A (01-15)-oriented surface of rubidium cobalt sulfide (RbCoS2) in R-3m (no spin) was studied in r2SCAN+rVV10, where its E_surf equals 0.68 J/m².
Within r2SCAN+rVV10, a (110)-oriented surface of InNaSi2O6 in C2/c is found to have an E_surf of 1.15 J/m².